1. Sc-Fe-Ga compound Sc3Fe7Ga2 (R-3m): r²SCAN (remark: metallic, and in good metals electrons carry most of the heat) bulk over shear modulus 1.48, longitudinal sound speed 5.84 km/s, transverse sound speed 3.48 km/s, mean sound speed 3.86 km/s, Debye temperature 469 K, minimum lattice thermal conductivity 1.2 W/(m K)
2. Pb2Fe(CN)6 (lead ferrocyanide) (P-3): r²SCAN+rVV10 bulk over shear modulus 1.61, longitudinal sound speed 3.30 km/s, transverse sound speed 1.93 km/s, mean sound speed 2.14 km/s, Debye temperature 255 K, minimum lattice thermal conductivity 0.64 W/(m K)
3. Sc-Ru-Al compound Sc8Ru2Al (Imm2): r²SCAN (remark: metallic, and in good metals electrons carry most of the heat) bulk over shear modulus 3.06, longitudinal sound speed 5.28 km/s, transverse sound speed 2.52 km/s, mean sound speed 2.83 km/s, Debye temperature 306 K, minimum lattice thermal conductivity 0.76 W/(m K)
4. B12BrH12K3 (R-3m): r²SCAN bulk over shear modulus 1.64, longitudinal sound speed 4.32 km/s, transverse sound speed 2.50 km/s, mean sound speed 2.78 km/s, Debye temperature 368 K, minimum lattice thermal conductivity 1.0 W/(m K)
5. Sc4Zn3Ge (scandium zinc germanide) (R-3m): r²SCAN (remark: metallic, and in good metals electrons carry most of the heat) bulk over shear modulus 1.81, longitudinal sound speed 5.38 km/s, transverse sound speed 3.04 km/s, mean sound speed 3.38 km/s, Debye temperature 381 K, minimum lattice thermal conductivity 0.91 W/(m K)
6. C13H14FIN2 (P-1): r²SCAN+rVV10 bulk over shear modulus 2.14, longitudinal sound speed 3.17 km/s, transverse sound speed 1.70 km/s, mean sound speed 1.90 km/s, Debye temperature 262 K, minimum lattice thermal conductivity 0.79 W/(m K)
7. pyrochlore lutetium stannate: r²SCAN bulk over shear modulus 1.83, longitudinal sound speed 6.25 km/s, transverse sound speed 3.51 km/s, mean sound speed 3.91 km/s, Debye temperature 503 K, minimum lattice thermal conductivity 1.4 W/(m K)
8. Ti-Pt-Au compound Ti2Pt2Au (P4/mbm): r²SCAN (remark: metallic, and in good metals electrons carry most of the heat) bulk over shear modulus 4.15, longitudinal sound speed 4.19 km/s, transverse sound speed 1.79 km/s, mean sound speed 2.02 km/s, Debye temperature 237 K, minimum lattice thermal conductivity 0.67 W/(m K)
9. Sc-Ru-Pt compound Sc6Ru5Pt (Cmmm): r²SCAN (remark: metallic, and in good metals electrons carry most of the heat) bulk over shear modulus 2.35, longitudinal sound speed 5.43 km/s, transverse sound speed 2.83 km/s, mean sound speed 3.17 km/s, Debye temperature 371 K, minimum lattice thermal conductivity 0.96 W/(m K)
10. Zr-Ir-Pt compound Zr4IrPt (P4/mcc): r²SCAN (remark: metallic, and in good metals electrons carry most of the heat) bulk over shear modulus 4.50, longitudinal sound speed 4.24 km/s, transverse sound speed 1.75 km/s, mean sound speed 1.98 km/s, Debye temperature 217 K, minimum lattice thermal conductivity 0.58 W/(m K)
11. Mn7SnN2 (manganese tin nitride) (P4/mmm): r²SCAN (remark: metallic, and in good metals electrons carry most of the heat) bulk over shear modulus 1.56, longitudinal sound speed 5.33 km/s, transverse sound speed 3.13 km/s, mean sound speed 3.47 km/s, Debye temperature 438 K, minimum lattice thermal conductivity 1.2 W/(m K)
12. LiAlH4 (lithium aluminum hydride) (I41/a): r²SCAN+rVV10 bulk over shear modulus 1.50, longitudinal sound speed 6.42 km/s, transverse sound speed 3.81 km/s, mean sound speed 4.22 km/s, Debye temperature 609 K, minimum lattice thermal conductivity 1.8 W/(m K)
13. SbSc2Se (Pmma): r²SCAN (remark: metallic, and in good metals electrons carry most of the heat) bulk over shear modulus 1.60, longitudinal sound speed 5.21 km/s, transverse sound speed 3.05 km/s, mean sound speed 3.38 km/s, Debye temperature 351 K, minimum lattice thermal conductivity 0.76 W/(m K)
14. Hf-Fe-Zn compound Hf3Fe2Zn3 (P-62m): r²SCAN (remark: metallic, and in good metals electrons carry most of the heat) bulk over shear modulus 2.02, longitudinal sound speed 4.30 km/s, transverse sound speed 2.35 km/s, mean sound speed 2.62 km/s, Debye temperature 306 K, minimum lattice thermal conductivity 0.77 W/(m K)
15. ScZr2Ir3 (P4/mmm): r²SCAN (remark: metallic, and in good metals electrons carry most of the heat) bulk over shear modulus 3.69, longitudinal sound speed 4.51 km/s, transverse sound speed 2.01 km/s, mean sound speed 2.27 km/s, Debye temperature 260 K, minimum lattice thermal conductivity 0.70 W/(m K)
16. Ca2Ni2Si (Fdd2): r²SCAN (remark: metallic, and in good metals electrons carry most of the heat) bulk over shear modulus 2.22, longitudinal sound speed 5.35 km/s, transverse sound speed 2.84 km/s, mean sound speed 3.17 km/s, Debye temperature 357 K, minimum lattice thermal conductivity 0.87 W/(m K)
17. Ba2Se4Si (P21/m): r²SCAN+rVV10 bulk over shear modulus 1.88, longitudinal sound speed 3.34 km/s, transverse sound speed 1.86 km/s, mean sound speed 2.07 km/s, Debye temperature 199 K, minimum lattice thermal conductivity 0.41 W/(m K)
18. Na2Te (sodium telluride) (Fm-3m): r²SCAN+rVV10 bulk over shear modulus 1.73, longitudinal sound speed 3.54 km/s, transverse sound speed 2.02 km/s, mean sound speed 2.25 km/s, Debye temperature 212 K, minimum lattice thermal conductivity 0.42 W/(m K)
19. ScHf2TiN4 (scandium hafnium titanium nitride) (P2/m): r²SCAN (remark: metallic, and in good metals electrons carry most of the heat) bulk over shear modulus 1.32, longitudinal sound speed 7.11 km/s, transverse sound speed 4.36 km/s, mean sound speed 4.82 km/s, Debye temperature 644 K, minimum lattice thermal conductivity 1.8 W/(m K)
20. YPtIn6 (P4/mmm): r²SCAN (remark: metallic, and in good metals electrons carry most of the heat) bulk over shear modulus 3.47, longitudinal sound speed 3.41 km/s, transverse sound speed 1.55 km/s, mean sound speed 1.75 km/s, Debye temperature 179 K, minimum lattice thermal conductivity 0.43 W/(m K)
21. ScFe2SiC (Cmcm): r²SCAN (remark: metallic, and in good metals electrons carry most of the heat) bulk over shear modulus 2.00, longitudinal sound speed 6.98 km/s, transverse sound speed 3.82 km/s, mean sound speed 4.26 km/s, Debye temperature 548 K, minimum lattice thermal conductivity 1.5 W/(m K)
22. FeNiSi2 (iron nickel silicide) (Cm): r²SCAN (remark: metallic, and in good metals electrons carry most of the heat) bulk over shear modulus 1.82, longitudinal sound speed 7.43 km/s, transverse sound speed 4.19 km/s, mean sound speed 4.66 km/s, Debye temperature 626 K, minimum lattice thermal conductivity 1.8 W/(m K)
23. Cu-Ag-Zn compound Cu2Ag3Zn4 (C2/m): r²SCAN (remark: metallic, and in good metals electrons carry most of the heat) bulk over shear modulus 3.84, longitudinal sound speed 4.10 km/s, transverse sound speed 1.80 km/s, mean sound speed 2.04 km/s, Debye temperature 249 K, minimum lattice thermal conductivity 0.72 W/(m K)
24. BrK3Mo2O7 (P63/mmc): r²SCAN bulk over shear modulus 2.22, longitudinal sound speed 3.71 km/s, transverse sound speed 1.97 km/s, mean sound speed 2.20 km/s, Debye temperature 247 K, minimum lattice thermal conductivity 0.60 W/(m K)
25. Lu2W3O12 (lutetium tungstate) (C2/c): r²SCAN bulk over shear modulus 2.09, longitudinal sound speed 4.16 km/s, transverse sound speed 2.25 km/s, mean sound speed 2.51 km/s, Debye temperature 318 K, minimum lattice thermal conductivity 0.87 W/(m K)
26. SrNb3S6 (strontium niobium sulfide) (P63/mcm): r²SCAN (remark: metallic, and in good metals electrons carry most of the heat) bulk over shear modulus 1.68, longitudinal sound speed 5.32 km/s, transverse sound speed 3.07 km/s, mean sound speed 3.40 km/s, Debye temperature 360 K, minimum lattice thermal conductivity 0.80 W/(m K)
27. V-Pd-Pt compound VPd3Pt4 (C2/m): r²SCAN (remark: metallic, and in good metals electrons carry most of the heat) bulk over shear modulus 2.62, longitudinal sound speed 4.62 km/s, transverse sound speed 2.32 km/s, mean sound speed 2.61 km/s, Debye temperature 316 K, minimum lattice thermal conductivity 0.86 W/(m K)
28. Cr3NiB2 (Fmm2): r²SCAN (remark: metallic, and in good metals electrons carry most of the heat) bulk over shear modulus 1.45, longitudinal sound speed 8.07 km/s, transverse sound speed 4.84 km/s, mean sound speed 5.35 km/s, Debye temperature 759 K, minimum lattice thermal conductivity 2.2 W/(m K)
29. Mg2Pd2Al3 (C2/m): r²SCAN (remark: metallic, and in good metals electrons carry most of the heat) bulk over shear modulus 1.79, longitudinal sound speed 5.85 km/s, transverse sound speed 3.31 km/s, mean sound speed 3.68 km/s, Debye temperature 425 K, minimum lattice thermal conductivity 1.0 W/(m K)
30. SrCa2Al6 (P6/mmm): r²SCAN (remark: metallic, and in good metals electrons carry most of the heat) bulk over shear modulus 1.20, longitudinal sound speed 5.91 km/s, transverse sound speed 3.71 km/s, mean sound speed 4.08 km/s, Debye temperature 420 K, minimum lattice thermal conductivity 0.89 W/(m K)
31. As3BiSe6 (P21/m): r²SCAN+rVV10 bulk over shear modulus 2.41, longitudinal sound speed 2.79 km/s, transverse sound speed 1.44 km/s, mean sound speed 1.61 km/s, Debye temperature 163 K, minimum lattice thermal conductivity 0.36 W/(m K)
32. Y-Zr-Fe compound YZr3Fe8 (R3m): r²SCAN (remark: metallic, and in good metals electrons carry most of the heat) bulk over shear modulus 1.65, longitudinal sound speed 5.56 km/s, transverse sound speed 3.22 km/s, mean sound speed 3.58 km/s, Debye temperature 429 K, minimum lattice thermal conductivity 1.1 W/(m K)